Computed values

Compound  Symmetry  Theory  Volume of the unit cell (36 atoms) [Å³]
CsLaP4O12  P21  r2SCAN+D4  586.8